Calculated properties

Formula  Symmetry  Method  Remark  Result
NdPt4In  F-43m  r2SCAN  4f levels left out  energy above hull 0.0 meV/atom; states at Fermi level 0.54 per eV per atom; unenhanced Sommerfeld coefficient 7.62 mJ/(mol K²); density 15.39 g/cm³; formation energy with spin-orbit coupling -0.844 eV/atom
MgZr3Co8  R3m  r2SCAN  -  energy above hull 17 meV/atom; cohesive energy 4.90 eV/atom; states at Fermi level 1.00 per eV per atom; unenhanced Sommerfeld coefficient 28.2 mJ/(mol K²); density 7.77 g/cm³
FePd12Pt3  P4/mmm  r2SCAN  -  energy above hull 21 meV/atom; cohesive energy 4.49 eV/atom; states at Fermi level 1.22 per eV per atom; unenhanced Sommerfeld coefficient 46.1 mJ/(mol K²); density 13.4 g/cm³; formation energy with spin-orbit coupling -0.066 eV/atom
TiRu3Ga2  P4/mmm  r2SCAN  -  energy above hull 34 meV/atom; cohesive energy 5.43 eV/atom; states at Fermi level 0.65 per eV per atom; unenhanced Sommerfeld coefficient 9.18 mJ/(mol K²); density 9.85 g/cm³